DFT results

rev-vdW-DF2 predicts that Ti replacing Zr (next to 6 S) in a sheet of Hf$_3$Zr$_2$S$_8$Te$_2$ (substitution level 1/4) (remark: doubtful) has a vacuum work function of 5.4 eV.

LDA gives the (3 0 1) facet of ZrNi$_4$Ge$_2$ (P4$_2$/mnm) (treated as non-magnetic) a vacuum work function of 4.7 eV.

PBEsol gives the (01$\bar{1}$8) facet of ScTa$_3$C$_4$ (R$\bar{3}$m) a vacuum work function of 3.7 eV.

As measured, Ti2O3 (R-3c) has a work function of 3.9 eV (single crystal, (10-12) face, UHV cleaved). r2SCAN predicts that the (1 3 0) facet of Ti$_2$O$_3$ (Immm) has a vacuum work function of 2.7 eV.

r2SCAN predicts that the (1 0 0) facet of SrPtIn$_4$ (Cmcm) (terminated by SrPtIn$_4$ over SrPtIn$_4$) has a vacuum work function of 3.9 eV.

r2SCAN predicts that the (101) surface of YSc2InO (P4/mmm) (ending in half a plane of YSc over ScInO) has a vacuum work function of 3.1 eV.

PBEsol predicts that the (1 0 0) facet of BaScSn (P4/nmm) (7.4 Å thick film) has a vacuum work function of 3.1 eV.

r2SCAN gives the (0001) facet of TbIrIn (P$\bar{6}$2m) (terminated by Ir$_2$In$_3$ over Tb$_3$Ir) a vacuum work function of 4.2 eV.

r2SCAN gives the (110) surface of MnCu3 (Pm-3m) (ending in half a plane of Cu over MnCu) a vacuum work function of 4.5 eV.

r2SCAN predicts that the (11-20) surface of Mn2IrN (P-6m2) (6.6 Å film) (remark: doubtful: the cells may be in different spin or electronic states, so their differences needn't come from the stated change) has a vacuum work function of 4.2 eV.

r2SCAN predicts that the (10$\bar{1}$7) facet of PrPaC$_2$ (R$\bar{3}$m) has a vacuum work function of 2.3 eV.

r2SCAN gives the (0 1 0) facet of HoPt$_2$Si (Pnma) (terminated by half a plane of Pt over Pt) a vacuum work function of 4.6 eV.

PBEsol predicts that the (0 1 0) facet of LaRuSi$_2$ (P2$_1$/m) (6.1 Å thick film) has a vacuum work function of 3.8 eV.

PBEsol gives the (1 1 0) facet of La$_2$PtN$_2$ (I4/mmm) (10.5 Å thick film) a vacuum work function of 2.8 eV.

HSEsol gives the (110) surface of MnAuAg (I4mm) (7.1 Å film) a vacuum work function of 4.5 eV.

HSE06 gives the (10-10) surface of Zr2Pd4ZnAl (P-3m1) (7.4 Å film) a vacuum work function of 3.8 eV.

r2SCAN+rVV10 predicts that the (105) surface of Y2BiO2 (I4/mmm) has a vacuum work function of 3.8 eV.

r2SCAN gives the (011) surface of BaRh2In5 (Immm) (ending in half a plane of Ba over In) a vacuum work function of 2.8 eV.

r2SCAN predicts that the (1 0 1) facet of MgNiIr (Imma) (terminated by half a plane of Ni over Mg) has a vacuum work function of 3.3 eV.

r2SCAN predicts that the (11$\bar{2}$0) facet of Gd$_5$Ge$_3$C (P6$_3$/mcm) has a vacuum work function of 3.8 eV.

r2SCAN gives the (110) surface of Hf3Zn3N (Fd-3m) (ending in Zn over 2 Hf) a vacuum work function of 3.8 eV.

r2SCAN predicts that the (001) surface of MgCoIn (P42/mmc) has a vacuum work function of 3.7 eV.

r2SCAN predicts that the (110) surface of La21Mn8C12Sb7 (Fm-3m) (ending in 2 Sb over 2 La and 4 La) has a vacuum work function of 2.9 eV.

r2SCAN predicts that the (1 0 $\bar{1}$) facet of Ni$_2$VSn (C2/m) (terminated by 2 Ni over VSn) has a vacuum work function of 4.5 eV.

r2SCAN gives the (0 1 0) facet of Ca$_2$Ni$_2$O$_5$ (Pbam) a vacuum work function of 5.3 eV.

r2SCAN predicts that the (2 2 1) facet of Mo$_6$ZnSi (Pm$\bar{3}$) has a vacuum work function of 4.1 eV.

r2SCAN predicts that the (1 0 0) facet of TbV$_4$Fe$_8$ (I4/mmm) (terminated by V over Fe) has a vacuum work function of 4.3 eV.

r2SCAN predicts that the (0 0 1) facet of LaPdCd$_2$ (Cmcm) (terminated by Cd over LaPd) has a vacuum work function of 3.8 eV.

r2SCAN gives the (011) surface of Ti3Mn2RuSi3 (Amm2) (ending in Ti over Si and Ru) a vacuum work function of 4.3 eV.

r2SCAN+rVV10 predicts that the (10$\bar{1}$0) facet of Cs$_2$Mo$_3$As$_3$ (P$\bar{6}$m2) (terminated by half a plane of Cs over As) has a vacuum work function of 1.7 eV.

r2SCAN gives the (10$\bar{1}$0) facet of ZrTi$_3$ (P6$_3$/mmc) a vacuum work function of 3.8 eV.

r2SCAN gives the (0 0 1) facet of HfTiN$_2$ (P4/mmm) (terminated by HfN over TiN) a vacuum work function of 2.1 eV.